DFT results

Calculations on In on BAs(001) with r2SCAN with HSE06 band edges (remark: this method failed a lab check: a barrier's change between two contacts on one III–V crystal; this method failed a lab check: a barrier's change between two nitrides or other such compounds on Si or Ge) yield a Schottky barrier Φ$_{n}$ of 1.31 eV and a Schottky barrier Φ$_{p}$ of 0.45 eV.